Within EAM (force field), theta-CuAl2 [I4/mcm, no. 140] is found to have a cell volume V of 189.0 Å³ and a number of atoms in the cell of 12.

Li2Na4O [P-3m1, no. 164] was studied in r2SCAN, where its cell volume V equals 159.2 Å³, its number of formula units Z equals 1 and its volume per atom equals 22.74 Å³.

Al5Ga2 [C2/m, no. 12] was studied in PBEsol, where its cell volume (Z = 2) equals 230.6 Å³ and its volume per atom equals 16.47 Å³.

NO2I [P4bm, no. 100] was studied in r2SCAN+D4, where its volume of the unit cell (Z = 2) equals 196.4 Å³.

Within PBEsol, BeMnSe2 [I-42d, no. 122] (remark: not the ground state) is found to have a unit cell volume of 326.7 Å³ and a number of formula units Z of 4.

Within HSE06+D3, C9H6AuClN3PS3 [P-1, no. 2] is found to have a cell volume (48 atoms) of 696.9 Å³ and a volume per atom of 14.52 Å³.

Within r2SCAN, In2PdBa [Cmcm, no. 63] is found to have a conventional cell volume of 437.1 Å³ and a number of atoms in the cell of 16.

Within PBE, ScAlN2 [Cm] is found to have a unit cell volume of 296.0 Å³ and a number of formula units Z of 6.

Within rVV10, C5H4N2O3Te2 [P-1] is found to have a cell volume V (Z = 2) of 430.3 Å³.

Ru2Mo2W [Fmm2, no. 42] was studied in HSE06, where its unit-cell volume equals 299.9 Å³, its number of atoms in the cell equals 20 and its volume per atom equals 14.99 Å³.

Within LDA, ZrHfCSb [P6_3mc, no. 186] is found to have a unit-cell volume (8 atoms) of 135.3 Å³.

InMg2N [P6_3/mmc, no. 194] was studied in r2SCAN, where its unit-cell volume equals 136.0 Å³, its number of atoms in the cell equals 8 and its volume per atom equals 17.00 Å³.

Within r2SCAN, bcc lanthanum is found to have a unit cell volume of 76.70 Å³ and a number of atoms in the cell of 2.

Na5VO8S [P2_1, no. 4] was studied in r2SCAN, where its cell volume (30 atoms) equals 440.4 Å³.

Mg4Ca2AsN3 [Cm, no. 8] was studied in PBE, where its conventional cell volume equals 317.7 Å³ and its number of atoms in the cell equals 20.

Within PBEsol, fcc strontium is found to have a unit cell volume (4 atoms) of 206.5 Å³.

Within r2SCANh, B1 magnesium oxide is found to have a volume of the unit cell (8 atoms) of 73.68 Å³.

Within r2SCAN, PbAuNi2 [Fm-3m, no. 225] is found to have a conventional cell volume of 244.3 Å³ and a number of atoms in the cell of 16.

Within r2SCAN+rVV10, LuTeBr [P4/mmm, no. 123] is found to have a unit cell volume (Z = 1) of 96.87 Å³.

ZrSb2O [Cmmm, no. 65] was studied in PBEsol, where its cell volume V (Z = 4) equals 376.9 Å³ and its volume per atom equals 23.56 Å³.

Ta4Zr5C5N4 [I4/mmm, no. 139] was studied in r2SCAN, where its cell volume equals 425.5 Å³, its number of formula units Z equals 2 and its volume per atom equals 11.82 Å³.

hexagonal close-packed tantalum was studied in mBEEF, where its volume of the unit cell equals 35.53 Å³ and its number of atoms in the cell equals 2.

Within r2SCAN, MnLiSe2 [R3m, no. 160] is found to have a cell volume (hexagonal axes, Z = 3) of 285.6 Å³.

Within bond-order (force field), ordered Zn0.5Cd0.5Te [Pmn2_1, no. 31] (remark: doubtful: it relaxed to a cell whose proportions differ from the given one's by over 8%) is found to have a cell volume V of 261.0 Å³ and a number of atoms in the cell of 8.